Simulation summary

HSE06 run on CuMgInTe3 in Cm, neutral Te monovacancy (V(Te)) finished: change of the net moment by a vacancy = 0.00 μB
HSE06 run on Tl2TiGe3O9 in P63/m, neutral O monovacancy (V(O)) finished: change of the net moment by a vacancy = 0.00 μB
r2SCAN run on AgPS in Pnma, neutral Ag monovacancy (V(Ag)) finished: change of the net moment by a vacancy = 0.00 μB
r2SCAN run on La2AlN3 in C2/c, neutral N monovacancy (V(N)) finished: change of the net moment by a vacancy = 1 μB
r2SCAN run on zircon-type ScVO4, neutral vanadium monovacancy (v(V)) finished: change of the net moment by a vacancy = 1 μB